Simulation summary

DFT (r2SCAN) predicts that monoclinic Sr2BN2I(210) surface (space group P2_1/m) (2 N termination above SrN2, from the bulk band edges) has a surface electron affinity of 1.43 eV.